Simulation summary

Calculations on MgCaSeS [Amm2] (uniaxial [010] strain of -2.4%) with r²SCANh yield a calculated smallest direct gap of 3.807 eV. Calculations on ordered CaIn1.5Ga0.5Te4 [Pm] with optB88-vdW yield a calculated smallest direct gap of 0.972 eV. With r²SCAN, we obtain for RhLiNa2Cl6 [R3] (uniaxial [0001] strain of -0.8%) a calculated smallest direct gap of 2.313 eV. With TPSSh, we obtain for AlI2Br [C2/m] a calculated smallest direct gap of 4.360 eV. With sX-LDA, we obtain for the (110) surface of CdHg2Se2Te [Cmc21] (13.2 Å film) a calculated smallest direct gap of 1.165 eV. With HSE06, we obtain for ordered In0.4Al0.6P0.2As0.8 [I-4m2] (sheared by +1.2% between the [001] and [100] axes) a calculated smallest direct gap of 1.784 eV. Calculations on ZrAl2BaO6 [R-3] with LDA (VWN) yield a calculated smallest direct gap of 3.893 eV. Calculations on Ga2Sc3In2N7 [I4mm] with r²SCAN yield a calculated smallest direct gap of 0.862 eV.